DFT results

crystal & space group & system & functional & remark & result \\
\hline
Fe2Ti3O8 & C2/m & - & PBEsol+DMFT & doubtful: differences from other cells or methods may come from unequal k-meshes, smearings or other settings & calculated energy band gap 1.14 eV \\
IrGa/InP (001) interface & - & - & r2SCAN meta-GGA & - & interfacial energy 0.66 J m⁻² \\
Mg9ZnIn2 & P4/mmm & - & r2SCAN meta-GGA & - & K0 45 GPa \\
ZnH2C4O4 & C2/c & CB electrons & r2SCAN + spin-orbit coupling & - & thermopower S with 1e+18 carriers/cm³ at 600 K -771 uV/K; thermopower S with 1e+19 carriers/cm³ at 600 K -572 uV/K; thermopower S with 1e+20 carriers/cm³ at 600 K -374 uV/K; thermopower S with 1e+21 carriers/cm³ at 600 K -176 uV/K \\
Cd2PbSiAs4 & I-4 & - & r2SCAN+rVV10 & - & distance to the convex hull 56 meV atom⁻¹; crystal binding energy relative to isolated atoms 2.96 eV/atom; mass density 5.95 g/cm3; formation enthalpy with spin-orbit coupling -0.097 eV/atom \\
HfSiO4 (110) (I4_1/amd) with a BiOI (001) (P4/nmm) overlayer & - & - & r2SCAN+rVV10 & - & interface separation energy 0.20 J m⁻²; shortest distance across the interface 3.25 angstrom; interface dipole barrier 0.01 eV \\
BaSr3Ir & P21 & - & r2SCAN+rVV10 & - & shear modulus 9.8 GPa; modulus of elasticity in tension 24.2 GPa; negative ratio of transverse to axial strain 0.24; mass density 4.33 g/cm3; K 15.1 GPa; elastic anisotropy (universal index) 0.21 \\
Ti3FeRh2 & Cmmm & - & r2SCAN meta-GGA & - & R(450 nm) 47 %; R(550 nm) 52 %; R(633 nm) 55 %; R(650 nm) 55 % \\
In3AsSe6 & P-1 & Mg on In's site, site 2i at 0.35 0.64 0.64, in the growth that favours it most & r2SCAN+rVV10 with HSE06 band edges & - & formation energy for EF in the middle of the band gap 0.18 eV \\
LiSrLa3MnO8 & Amm2 & - & r2SCAN+U & - & magnitude of the Sr quadrupole coupling constant 8.20 MHz; highest-frequency Sr NQR line 1.28 MHz; main component Vzz of the EFG tensor at Mn 9.05 ×10²¹ V/m²; manganese electric field gradient (EFG) asymmetry parameter 0.01; magnitude of the Mn quadrupole coupling constant 72.2 MHz; highest-frequency Mn NQR line 21.7 MHz \\
CaSnO3 & C2/m & - & r2SCAN+rVV10 & - & formation enthalpy -2.47 eV/atom \\
Tl2ZnI4 & P21 & - & r2SCAN and r2SCAN+rVV10 & signs depend on the cell's orientation & 41 component of the linear electro-optic tensor r 0.37 pm/V; 63 component of the linear electro-optic tensor r 0.29 pm/V \\
YGa2Sn & P4/mmm & - & r2SCAN meta-GGA & - & volume per atom 21.4 Å³/atom \\
SrCu2F11 & I4/mcm & - & r2SCAN + spin-orbit coupling & - & magnetocrystalline anisotropy energy per unit volume -0.062 MJ/m³; magnetic anisotropy energy (MAE) -0.041 meV per magnetic atom \\
LiCo6P4 & P-6m2 & - & r2SCAN meta-GGA & - & ⟨q_Bader⟩(Li) 0.88 e; ⟨q_Bader⟩(Co) 0.17 e; ⟨q_Bader⟩(P) -0.48 e \\
AgNa2YCl6 & R3 & on the lattice of KNa2YCl6 & HSE06 hybrid DFT & - & calculated energy band gap 5.26 eV \\
FeIr4ZnGa2 & P4/mmm & - & r2SCAN meta-GGA & - & volume per atom 13.6 Å³/atom \\
Ta2Co2AlSb & I-42d & - & r2SCAN meta-GGA & - & mean vibrational wavenumber of the Ta sublattice 143 cm^-1; mean vibrational wavenumber of the Co sublattice 251 cm^-1; mean vibrational wavenumber of the Al sublattice 317 cm^-1; mean vibrational wavenumber of the Sb sublattice 176 cm^-1 \\
Zn2Ga4Al & R-3m & - & r2SCAN meta-GGA & - & ρλ along the worst axis 7.16 ×10⁻¹⁶ Ω m² \\
C12H22Er2O23 & P1 & - & r2SCAN+rVV10 & - & stiffness matrix element C24 -0.5 GPa; stiffness matrix element C25 3.6 GPa; stiffness matrix element C26 0.2 GPa; stiffness matrix element C34 -2.4 GPa; stiffness matrix element C35 9.9 GPa; stiffness matrix element C36 0.2 GPa \\
Y4MgSe7 & Cm & p-type carriers & r2SCAN + spin-orbit coupling & The undoped crystal's own electrons and holes change the coefficient by 10 μV/K or more up to 10¹⁸ per cm³ at 900 K, and the second set's often at heavier doping and lower temperature too. Those values hang on the gap, and on giving electrons and holes the same relaxation time. r2SCAN usually makes a gap too narrow. HSE06 gives these bands a gap of 1.31 eV & thermopower S with 1e+18 carriers/cm³ at 300 K 450 uV/K; thermopower S with 1e+19 carriers/cm³ at 300 K 258 uV/K; thermopower S with 1e+20 carriers/cm³ at 300 K 98 uV/K; thermopower S with 1e+21 carriers/cm³ at 300 K 28 uV/K \\
Ca2Au7Al12 & P-3 & - & r2SCAN meta-GGA & - & Drude plasma energy ħΩ_p 4.48 eV; √⟨v_F²⟩ 6.62 ×10⁵ m/s; λ × ρ0 17.3 ×10⁻¹⁶ Ω m²; minimum unscreened plasma frequency 4.16 eV; highest plasma frequency ωp in any direction 5.07 eV; ρ × λ (best axis) 13.6 ×10⁻¹⁶ Ω m² \\
ZrFe4Sn & F-43m & - & r2SCAN meta-GGA & - & formation enthalpy -0.13 eV/atom \\
Sr3Ni4Sb4 & I-42m & neutral nickel on the antimony site, 33-atom cell, from the pure elements & SOGGA & doubtful: it includes the strain energy of another functional's geometry & defect formation enthalpy ΔHf 2.36 eV \\